First-principles data

crystal	symmetry	functional	unit-cell volume (Z = 1) [Å³]
Sr2ZrPd3Sb4	P-4m2	LDA	235.4